DFT results

With r2SCAN, we obtain for BaSnSb₂O₈ in C2/m, no. 12 a cell volume V (Z = 2) of 396.0 Å³. With SCAN, we obtain for Sn₂CGe in P3m1, no. 156 a cell volume V of 176.5 Å³ and a number of atoms in the cell of 8. With r2SCAN, we obtain for Th2ScP2ON in R3m a cell volume V (hexagonal axes) of 406.4 Å³, a number of formula units Z of 3 and a volume per atom of 19.35 Å³. With PBEsol, we obtain for Nb7Mo in I4/mmm a cell volume V (Z = 2) of 274.8 Å³. With PBE0, we obtain for Al₂Mo₂O₈(AsO₄) in C2/c, no. 15 a cell volume V (68 atoms) of 1051 Å³. Calculations on WCuAl in P3₁12, no. 151 with mBEEF yield a cell volume V (Z = 3) of 125.3 Å³. With SevenNet-l3i5 (machine-learned potential), we obtain for CaIrP in I4₁md, no. 109 a cell volume V of 235.0 Å³ and a number of formula units Z of 4. Calculations on Pb2STe in C2/m with PBEsol (remark: doubtful: it relaxed to a cell whose proportions differ from the given one's by over 8%) yield a cell volume V of 234.6 Å³ and a number of formula units Z of 2. With PBE, we obtain for La2CdSi in Amm2 a cell volume V (Z = 2) of 231.1 Å³. Calculations on ScZr₃O in Pm3̄m, no. 221 with r2SCAN yield a cell volume V of 93.90 Å³ and a number of formula units Z of 1. Calculations on MgCl₂ in P3̄1m, no. 162 with r2SCAN yield a cell volume V of 191.2 Å³ and a number of atoms in the cell of 9. Calculations on MgHfAs₂ in R3̄m, no. 166 with r2SCAN yield a cell volume V (hexagonal axes) of 245.3 Å³, a number of formula units Z of 3 and a volume per atom of 20.44 Å³. Calculations on Mg2ZrO4 in P2/c with r2SCAN yield a cell volume V (Z = 10) of 757.4 Å³ and a volume per atom of 10.82 Å³. With PBEsol, we obtain for Ga₅AlN₆ in P31m, no. 157 a cell volume V of 134.7 Å³ and a number of formula units Z of 1. Calculations on LiIrO₃ in C2/m, no. 12 with r2SCAN yield a cell volume V (20 atoms) of 229.6 Å³. With r²SCAN+rVV10, we obtain for Rb2CaCu2Cl6 in C2/m a cell volume V (22 atoms) of 594.0 Å³.